Computed values

At the r2SCAN + spin-orbit coupling level, holes in SbAsTeSe₂ (R3m) (remark: The undoped crystal's own electrons and holes change the coefficient by 10 μV/K or more up to 10¹⁹ per cm³ at 600 K and up to 10²⁰ at 900 K, and the second set's often at heavier doping and lower temperature too. Those values hang on the gap, and on giving electrons and holes the same relaxation time. r2SCAN usually makes a gap too narrow. HSE06 gives these bands a gap of 0.32 eV) shows a S (600 K, doping 1e+18 cm⁻³) of 75 μV/K, a S (600 K, doping 1e+19 cm⁻³) of 344 μV/K, a S (600 K, doping 1e+20 cm⁻³) of 228 μV/K and a S (600 K, doping 1e+21 cm⁻³) of 80 μV/K.
According to r2SCAN, Hf₅Ge₃ (P6₃/mcm) has a ρλ along the worst axis of 31.7 ×10⁻¹⁶ Ω m².
According to HSE12s, Cu₂MgSiS₂Se₂ (C2) has a V/N of 20.5 Å3/atom.
At the r2SCAN level, Ba3Ni2Ga9 (Immm) shows a ρλ along the worst axis of 34.7 ×10⁻¹⁶ Ω m².
At the the RPA on formation and cohesion (on r2SCAN's orbitals) level, BeLiSbO₄ (Pnma) shows a compound formation energy from RPA total energies of -2.19 eV/atom and a RPA cohesive energy of 4.65 eV/atom.
At the r2SCAN level, NaCu₂CmF₈ (I422) shows a calculated smallest direct gap of 1.89 eV.
At the r2SCAN+rVV10 level, KNH₂SeO₃ (P2₁/c) shows a magnitude of the N quadrupole coupling constant of 4.06 MHz, a highest N NQR frequency of 3.80 MHz, a Vzz(Se) of -2.36 ×10²¹ V/m² and an asymmetry parameter of the electric field gradient at Se of 0.29.
At the r2SCAN level, Pt₆Rh₂Fe (P4₂/mnm) shows a magnetisation μ0M of 0.52 T and a spin polarization at the Fermi level of 12 %.
At the r2SCAN level, HfRh4Zn2Ga (P4/mmm) (remark: metallic, and in good metals electrons carry most of the heat) shows a carrier thermal conductivity at 300 K according to the Wiedemann–Franz law of 94 W/mK, a B/G of 2.28, a speed of sound (longitudinal) of 5.28 km s⁻¹, a transverse elastic wave velocity vt of 2.78 km s⁻¹, an average sound speed v_avg of 3.11 km s⁻¹, a Debye temperature of 382 K and a κ_min of 1.0 W/mK.
At the r2SCAN level, AlGaZn₃ (P6₃mc) shows an occupation n_3p per Al atom of 2.6 and an aluminum 3p band centre (filled states only, Fermi level at zero) of -4.58 eV.
According to r2SCAN+U+rVV10, VInI₂F (P4/mmm) has an occupation n_5s per In atom of 1.9, an occupied In 5s band center relative to the valence band maximum of -3.50 eV, an occupation n_5p per In atom of 0.8, an occupied In 5p band center relative to the valence band maximum of -3.35 eV, an occupation n_3d per V atom of 3.5 and an occupied V 3d band center relative to the valence band maximum of -1.24 eV.
According to r2SCAN, RuTbSi (Pnma) has a bulk modulus K of 138 GPa.
At the HSE12 level, a neutral niobium vacancy defect (Vac_Nb) (site 2 of 4) in Nb₃As₂P (Imm2) (36-atom cell) shows a mean density of states in a window of roughly ±0.4 eV centred on EF of 0.285 states/eV per atom.
At the r2SCAN+rVV10 level, CsRb3Cl4 (Cmmm) shows a calculated smallest direct gap of 5.45 eV.
According to r2SCAN+rVV10, Os(0001) on top of Sn-terminated CaSnO₃(010) (remark: this method failed a lab check: a work of adhesion's change between two substrates) has an ideal work of separation of 2.46 J m⁻², a work of adhesion (capped at twice the metal surface energy) of 2.46 J m⁻² and a wetting angle θ of 109 degrees.
At the r2SCAN level, Ni2HfGa (Fm-3m) shows a SC gap of 0.77 meV, a relative variation of the superconducting energy gap Δ of 46 %, a London penetration depth λL of 62 nm, a coherence length ξ of 55 nm, a Sommerfeld constant γ including the electron-phonon factor (1 + λ) of 12 mJ/(K² mol of formula units) and an electronic density of states N(EF) for both spin directions of 0.68 per eV per atom.
At the r2SCAN+rVV10 level, In₂YGeTe₄ (P2/m) shows a calculated band gap with SOC of 0.00 eV.
According to r2SCAN shifted to the HSE06 gap, ZrAsO4 (Cm) has a photon energy at which the direct absorption coefficient reaches 1 μm⁻¹ of 5.57 eV, a calculated blueshift of the absorption onset from the bandgap of 0.22 eV, a photon energy at which the direct absorption coefficient reaches 10 μm⁻¹ of 5.66 eV, a direct optical absorption coefficient α at λ = 589 nm of 0.00 per μm and an ideal PCE at 0.5 μm absorber thickness (direct transitions only) of 0.0 %.
At the r2SCAN+rVV10 and r2SCAN level, Th3As4 (I-43d) (remark: signs depend on the cell's orientation) shows a piezoelectric modulus d14 of -7.5 pC/N.
According to r2SCAN, Ba8PdIn2 (C2/m) has a NN Ba–Pd separation of 3.36 Å and a NN Ba–In separation of 3.58 Å.
According to r2SCAN + spin-orbit coupling, free carriers (electrons) in AgYSrTe₂Se (Cmcm) (remark: The undoped crystal's own electrons and holes change the coefficient by 10 μV/K or more up to 10¹⁸ per cm³ at 900 K, and the second set's often at heavier doping and lower temperature too. Those values hang on the gap, and on giving electrons and holes the same relaxation time. r2SCAN usually makes a gap too narrow. HSE06 gives these bands a gap of 1.37 eV) has a maximum PF/τ at 600 K with a Seebeck coefficient of at least 100 μV/K in magnitude of 12 ×10¹⁰ W/(m K² s).
At the HSE06 level, C on As's site in CuAu-ordered Ga2SbAs (P-4m2) shows a (−/0) thermodynamic transition level above the valence band edge of 0.02 eV and a (−/0) thermodynamic transition level below the conduction band edge of 0.64 eV.
At the r2SCAN+U level, IrFeMgO₆ (P3̄1c) (at 600 K) shows a median mean free path Λ of thermal energy carriers of 16 nm, a median group velocity of heat-carrying phonons of 3.1 km s⁻¹ and a median τ of heat-carrying phonons of 3.7 ps.
According to r2SCAN, RaAg2SiS4 (I222) has a hole effective mass along a of 0.46 m_0, an effective mass of holes in the b direction of 0.47 m_0 and a m*h,∥c of 0.61 m_0.